First-principles data

Q: What does r2SCAN give for CdHg2Zn3Te6 (space group P3m1, No. 156)?
A: The unit-cell volume (12 atoms) is 382.9 Å³.

Task: estimate the AM05 result for Tl2PdF3Br (space group Amm2).
Answer: unit cell volume 319.9 Å³ and number of atoms in the cell 14

Q: What does PBEsol give for zinc-blende GaN?
A: The unit cell volume is 90.90 Å³ and the number of atoms in the cell is 8.

Task: estimate the PBE result for LiFeF4 (space group I41/amd) (remark: not the ground state).
Answer: conventional cell volume 281.3 Å³ and number of atoms in the cell 24